Task: estimate the r²SCAN+rVV10 result for CsK2RhCl6 (Pmmn).
Answer: nearest neighbours (Rh–Cl) 2.34 Å, nearest neighbours (K–Cl) 3.07 Å and nearest neighbours (Cs–Cl) 3.33 Å

Task: estimate the r²SCAN+rVV10 result for amorphous Si$_{0.94}$Y$_{0.06}$O$_x$ (remark: a learned potential made the glass).
Answer: density 2.419 g/cm³, Young's modulus 68.044 GPa, mean coordination of the cations 4.098, mean bond length 1.672 Å and formation energy -3.003 eV/atom

Task: estimate the r²SCAN+SOC result for CaMg$_2$Sb$_2$ (P$\bar{3}$m1) (remark: The undoped crystal's own electrons and holes change the coefficient by 10 μV/K or more up to 10¹⁸ per cm³ at 900 K, and the second set's often at heavier doping and lower temperature too. Those values hang on the gap, and on giving electrons and holes the same relaxation time. r2SCAN usually makes a gap too narrow. HSE06 gives these bands a gap of 1.14 eV).
Answer: undoped conductivity over relaxation time (a, 600 K) 0.00040 ×10¹⁸ per Ω m s, undoped conductivity over relaxation time (a, 900 K) 0.021 ×10¹⁸ per Ω m s, undoped conductivity over relaxation time (c, 600 K) 0.00033 ×10¹⁸ per Ω m s and undoped conductivity over relaxation time (c, 900 K) 0.014 ×10¹⁸ per Ω m s

Task: estimate the r2SCAN result for Ti$_3$Zn$_2$In (P4/mmm).
Answer: elastic constant (C11) 207 GPa, elastic constant (C12) 45.6 GPa, elastic constant (C13) 77.6 GPa, elastic constant (C33) 167 GPa, elastic constant (C44) 92.8 GPa and elastic constant (C66) 42.2 GPa

Task: estimate the r²SCAN+rVV10 result for Sr3GeP4 (Pnma).
Answer: volume 25 Å³ per atom

Q: What does r²SCAN+rVV10 shifted to the HSE06 gap give for Pu2OBr8 (Immm)?
A: The refractive index at 589 nm (along a) is 1.87, the refractive index at 589 nm (along b) is 2.33 and the refractive index at 589 nm (along c) is 2.03.

Task: estimate the r²SCAN+rVV10 result for Tl3Sr2USe6 (C2/m).
Answer: bulk over shear modulus 1.85, longitudinal sound speed 3.04 km/s, transverse sound speed 1.70 km/s, mean sound speed 1.90 km/s, Debye temperature 180 K and minimum lattice thermal conductivity 0.37 W/(m K)

Q: What does sX-LDA give for Zn$_2$InSb$_2$ (I4/mmm) (remark: doubtful: it includes the strain energy of another functional's geometry)?
A: The energy relative to the P-3m1 structure is 88.93 meV/atom.

Experiment gives CeAs (Fm-3m) a cohesive energy of 247 kcal/mol (six-coordinate structure).
Q: What does r2SCAN give for rock-salt cerium arsenide?
A: The density is 6.32 g/cm³, the energy above competing phases is -294 meV/atom, the cohesive energy is 5.17 eV/atom and the states at Fermi level is 0.80 per eV per atom.

Task: estimate the PET-MAD-S 1.6 (machine-learned potential) result for Ba2Sb (I4/mmm).
Answer: lowest optical phonon at the zone centre (negative if imaginary) 47.54 cm⁻¹

Q: What does r2SCAN give for a disordered solid solution of Ba$_{0.75}$Sr$_{0.25}$WO$_4$ (I4$_1$/a)?
A: The mean nearest neighbour distances (Sr–O) is 2.65 Å and the mean nearest neighbour distances (Ba–O) is 2.75 Å.

Task: estimate the r²SCAN+U result for the (110) facet of TiSn$_2$O$_4$ (P4$_2$/mbc).
Answer: surface ionization energy 5.0 eV